DFT results

Ca-Cu-In compound CaCuIn2 (No. 63), at 1 GPa by HISS → D(E) averaged from about 0.2 eV below to about 0.2 eV above E_F 0.243 states/eV per atom
Ba2MgBiSb (barium magnesium bismuth antimonide) (No. 36), K(Ba), site 4a at 0 0.2 0.32 by HSE06 → (0/-) thermodynamic transition level above the valence band edge 0.02 eV, (0/-) thermodynamic transition level below the conduction band edge 1.17 eV
HfS (hafnium sulfide) (No. 109), (110)-oriented surface, 11.9 Å film by SevenNet-0 (machine-learned potential) → surface energy σ 0.89 J m⁻²
amorphous Ta0.7Sm0.3O2.2 on 4H-SiC by r2SCAN (remark: a learned potential made the glass) → gate insulator density ρ_ins 7.187 g/cc, gate dielectric optical permittivity ε_opt 3.889
Sc-Au-Sn compound ScAu4Sn (No. 191), on the lattice of YAu4Sn by HSEsol → calculated band gap 0.00 eV
Yb2CdSb2 (Cmc21), electrons by r²SCAN with spin–orbit coupling (remark: The undoped crystal's own electrons and holes change the coefficient by 10 μV/K or more up to 10²⁰ per cm³ at 300 K, up to 10²¹ at 600 K and up to 10²¹ at 900 K, and the second set's often at heavier doping and lower temperature too. Those values hang on the overlap, and on giving electrons and holes the same relaxation time. r2SCAN can close a real gap. HSE06 gives these bands no gap) → 900 K Seebeck coefficient when doped to 1e+18 carriers per cubic centimeter -79 μV K⁻¹, 900 K Seebeck coefficient when doped to 1e+19 carriers per cubic centimeter -79 μV K⁻¹, 900 K Seebeck coefficient when doped to 1e+20 carriers per cubic centimeter -79 μV K⁻¹, 900 K Seebeck coefficient when doped to 1e+21 carriers per cubic centimeter -72 μV K⁻¹
Sr-Rh-Zn-In compound SrRhZnIn (No. 160), (11-20)-oriented surface, 4.4 Å film by PBEsol → electron work function 3.17 eV
80.2HfO2·19.8Y2O3 glass by r²SCAN+rVV10 (remark: a learned potential made the glass) → mass density 8.119 g/cc, elastic modulus 144.346 GPa, mean cation coordination number 6.463, mean nearest-neighbour bond distance 2.177 Å, E_form -3.793 eV/atom
PtAlSi (F-43m) by HSE06 → volume 16.2 A^3/atom
YAuTe2 (yttrium gold telluride) (No. 113) by r²SCAN+rVV10 → electron effective mass 0.27 m₀
SrCdF4 (strontium cadmium fluoride) (No. 88) by r2SCAN → formation energy from the elements -3.35 eV/atom
Li3SrCuTe3 (lithium strontium copper telluride) (No. 160) by r²SCAN+rVV10 → bulk modulus B_0 37 GPa